Computed values

compound; symmetry; theory; remark; result
CaPt2Ge2; I4/mmm, No. 139; HSE; -; "volume of the unit cell 189.9 Å³; number of formula units Z 2"
C40 WAl2; -; EAM (force field); -; "volume of the unit cell 147.3 Å³; number of formula units Z 3"
BaAu2BiP; P21/m, No. 11; r2SCAN+rVV10; -; "volume of the unit cell 258.9 Å³; number of atoms in the cell 10"
Ti6MgS2; P-62m; GGA-PBEsol; -; "volume of the unit cell 136.3 Å³; number of formula units Z 1"
Pb4SiGe3; P3m1, No. 156; r2SCAN+D3(BJ); -; "volume of the unit cell 248.8 Å³; number of formula units Z 1"
Ga6P2As3Sb; Cm; r²SCAN; -; "volume of the unit cell 546.8 Å³; number of atoms in the cell 24"
Ta2Ir3Co3; Pm, No. 6; r²SCAN; -; volume of the unit cell (8 atoms) 107.6 Å³
CaNiGeSi2; I4mm, No. 107; PET-OMat-S (machine-learned potential); -; "volume of the unit cell 169.7 Å³; number of formula units Z 2"
HfVSiGe; Pmm2, No. 25; SevenNet-l3i5 (machine-learned potential); doubtful: it relaxed to a cell whose proportions differ from the given one's by over 8%; "volume of the unit cell 131.4 Å³; number of formula units Z 2"
ZrTiN2; P4/mmm, No. 123; r²SCAN; -; "volume of the unit cell 43.80 Å³; number of formula units Z 1; volume per atom 10.95 Å³"
Fe2Co2B; Cmcm; r²SCAN; -; "volume of the unit cell 203.2 Å³; number of atoms in the cell 20"
W2Ta2Si3Ge; Pmm2, No. 25; BLYP; doubtful: it relaxed to a cell whose proportions differ from the given one's by over 8%; "volume of the unit cell 133.7 Å³; number of formula units Z 1"